DFT results

HSE06 run on CsO2 (space group C2/m, monoclinic) finished: sizes of the largest moments within atomic spheres (O) = 0.31 μB
r2SCAN and r2SCAN+rVV10 run on In2Se2S (space group I41md) finished: electronic permittivity = 4.93, ionic permittivity = 3.01, refractive index = 2.22, birefringence = 0.047, reflectance below the gap = 0.143, electronic polarisability = 22.3 Å³ per formula unit
r2SCAN run on AuAg4La5 (space group P4/mmm, tetragonal) finished: electrons per atom (filled shells, Au 5d) = 9.5, band centre from the Fermi level (filled shells, Au 5d) = -4.88 eV
r2SCAN with HSE06 band edges run on double perovskite DyBa2SbO6, substitutional N impurity at the O site, in the growth that favours it most finished: formation energy with Fermi level in mid gap = 2.32 eV
rev-vdW-DF2 run on SnGeZrF8 (space group Cm, monoclinic) (remark: doubtful) finished: electron effective mass = 1.20 m_e
r2SCAN shifted to the HSE06 gap run on Ti3Bi4O12 (space group Pc, monoclinic) finished: refractive index at long wavelengths = 2.38, electronic permittivity = 5.65, refractive index at 589 nm = 2.46, birefringence at long wavelengths = 0.058, birefringence at 589 nm = 0.068, Abbe number = 23 [experiment: Ti3Bi4O12 (phase not stated): refractive index = 2.59 (single crystal)]
PBEsol run on PtHf2Se3Te3, substitutional Br impurity at the Se site (site 2 of 3) in a sheet, 1 in 9 (remark: doubtful) finished: substitution energy = -0.67 eV
rigid-ion Morse (force field) run on MgCa2O3 (space group P-3m1, trigonal) finished: lowest optical phonon at the zone centre (negative if imaginary) = 158.7 cm⁻¹
r2SCAN run on FeCoMg2LiS5 (space group P1, triclinic) finished: bulk modulus = 55 GPa
r2SCAN+SOC run on Au4AlGa (space group Pmc21) finished: density of states within about 0.4 eV of the Fermi level = 0.218 states/eV per atom
r2SCAN+rVV10 run on ScPd3(111)/monoclinic MoO2(010) finished: work of separation = 2.20 J/m², shortest distance across = 2.09 Å, contact potential = -1.62 eV
r2SCAN run on Ir2Ho (space group Fd-3m, cubic) finished: phonon energy below which half of the resistivity at 77 K lies = 10 meV
HSE06 run on BaHfV2O8 (space group P-3m1) finished: theoretical smallest direct gap = 4.573 eV
r2SCAN run on Ru2CsAs2 (space group I4/mmm, tetragonal) finished: plasma energy (a) = 3.6 eV, plasma energy (c) = 1.4 eV
r2SCAN run on ReLuN2 (space group I-42d, tetragonal) finished: volume = 12.7 Å³/atom
HSE06 with spin–orbit coupling run on Bi2Ge3Se6 (space group R3m, rhombohedral) finished: undoped Seebeck coefficient (300 K) = -3 μV/K, undoped Seebeck coefficient (600 K) = -7 μV/K, undoped Seebeck coefficient (900 K) = -10 μV/K
r2SCAN run on Ir3RuFe (space group C2/m, monoclinic) finished: largest spin moment within a sphere = 3.05 μB
rVV10 run on In4Se5S (space group Cm, monoclinic), +2.4% uniaxial strain along [010], other dimensions held (remark: without LO-TO splitting) finished: highest zone-center phonon = 257 cm-1
r2SCAN run on GaBePSe (space group R3m, rhombohedral) finished: magnetic moment = 0.00 μB/atom
r2SCAN run on Ta2Mg2O7 (space group C2/m, monoclinic), -1.5% uniaxial strain along [100] finished: lattice constant a = 6.455 Å, lattice constant b = 8.837 Å, lattice constant c = 5.312 Å, density = 5.836 g/cm³, mean distance to the nearest neighbour = 1.895 Å, shortest distance from Mg to its first shell of neighbours = 2.007 Å
r2SCAN run on Sn4NiCoY2 (space group Pm, monoclinic) finished: elastic constant (C11) = 114 GPa, elastic constant (C12) = 45.8 GPa, elastic constant (C13) = 62.4 GPa, elastic constant (C22) = 133 GPa, elastic constant (C23) = 73.8 GPa, elastic constant (C33) = 141 GPa
HSE06 run on Ni2Ag2CaSrSi4 (space group C222, orthorhombic) finished: formation energy = -0.30 eV/atom
HSE06 run on Al5P2As3 (space group I-4m2) finished: theoretical band gap = 2.15 eV
r2SCAN run on amorphous O66.67Zr33.33, substitutional I impurity at the O site, mean over sites (remark: the same calculation in HSE06 failed its lab check; a learned potential made the glass) finished: transition level above valence band (+1/0) = 3.52 eV, transition level above valence band (0/-1) = 3.76 eV, transition level above valence band (+1/-1) = 3.64 eV